- Cs$_2$AgMn$_3$F$_{12}$ (space group R-3m): PBE+U conventional cell volume (hexagonal axes) 942.8 Å³, number of formula units Z 3
- SbSeCl (space group P6$_3$mc): HSE06+D3 cell volume V 171.5 Å³, number of atoms in the cell 6
- Cu$_2$ScAlO$_4$ (space group R-3m): r2SCAN volume of the unit cell (hexagonal axes, 48 atoms) 545.4 Å³
- Na$_2$TiN$_2$ (space group P4$_2$/mcm): HSE06 conventional cell volume (Z = 2) 184.4 Å³
- Ni8Pt (space group I4/mmm): r2SCAN conventional cell volume (Z = 2) 200.3 Å³
- Ca$_2$PdAu$_3$Cd$_2$ (space group P3m1): PBEsol unit-cell volume 168.0 Å³, number of formula units Z 1, volume per atom 21.00 Å³
- Li$_2$Pb (space group Cmcm): HSE06 conventional cell volume (Z = 4) 244.1 Å³
- XeF$_4$ (space group I4/m): r²SCAN+D3(BJ) conventional cell volume (10 atoms) 155.6 Å³
- WVMo$_2$S$_8$ (space group P-6m2): rev-vdW-DF2 unit cell volume (12 atoms) 212.2 Å³, volume per atom 17.68 Å³
- Sr$_2$ScNbO$_6$ (space group P4/mmm): PBE cell volume 135.9 Å³, number of atoms in the cell 10
- Ti (space group Fm-3m): r2SCAN volume of the unit cell (4 atoms) 69.84 Å³
- HfZn$_3$ (space group Pm-3m): r2SCAN unit-cell volume 63.88 Å³, number of atoms in the cell 4
- Zr$_{25}$Te$_{48}$ (space group P-31m): r2SCAN unit-cell volume 2331 Å³, number of formula units Z 1, volume per atom 31.93 Å³
- K$_2$AgPO$_4$ (space group I-42m): PBEsol unit-cell volume (Z = 2) 262.6 Å³
- Ca$_2$SnO$_4$ (space group Pbam): HSE06 unit cell volume (14 atoms) 182.2 Å³, volume per atom 13.01 Å³
- CsMnTiOF5 (space group Imma): r²SCAN+U conventional cell volume 582.5 Å³, number of atoms in the cell 36
- SrMg$_2$Bi$_2$ (space group P-3m1): r2SCAN cell volume 160.5 Å³, number of formula units Z 1, volume per atom 32.10 Å³
- NaCaCuF6 (space group P-31c): r2SCAN cell volume 241.0 Å³, number of atoms in the cell 18
- BiTaO$_4$ (space group Cmmm): r2SCAN unit cell volume (Z = 2) 169.8 Å³
- RhAl$_2$ (space group Fd-3m): r2SCAN volume of the conventional unit cell (Z = 32) 1428 Å³, volume per atom 14.88 Å³
- AcCdPO (space group P4/nmm): r2SCAN unit cell volume 170.2 Å³, number of atoms in the cell 8, volume per atom 21.28 Å³
- Si$_7$Ge (space group P-43m): LDA volume of the unit cell 158.5 Å³, number of formula units Z 1, volume per atom 19.81 Å³
- LiScF$_4$ (space group R-3m): r2SCAN volume of the conventional unit cell (hexagonal axes, Z = 3) 198.1 Å³, volume per atom 11.00 Å³
- Zr$_{18}$Co$_5$Sn$_4$ (space group Pm): PBE conventional cell volume 558.4 Å³, number of formula units Z 1
- La$_3$Ti$_2$Ge$_2$Si$_2$N$_{11}$ (space group Pba2): r2SCAN unit-cell volume (Z = 2) 562.8 Å³, volume per atom 14.07 Å³
- VFe$_4$Co$_3$Be$_{16}$ (space group P-43m): r2SCAN unit cell volume 208.8 Å³, number of formula units Z 1
- Zr$_6$CuGe$_2$ (space group P-62m): PET-OMat-S (machine-learned potential) conventional cell volume 180.2 Å³, number of atoms in the cell 9
- Bi$_3$GaO$_6$ (space group Cmc2$_1$): r²SCANh cell volume V 617.6 Å³, number of atoms in the cell 40
- ordered Cd$_{0.5}$Zn$_{0.5}$Te (space group P3m1): PBE unit cell volume 131.3 Å³, number of atoms in the cell 4
- Nb$_3$Al$_2$Mo$_4$ (space group P-3m1): r2SCAN volume of the unit cell 147.3 Å³, number of formula units Z 1
- LaAlO$_3$ (space group Imma): HSE06 conventional cell volume (20 atoms) 216.6 Å³
- LuF$_3$ (space group Pm-3m): r²SCAN+D4 cell volume V (4 atoms) 78.04 Å³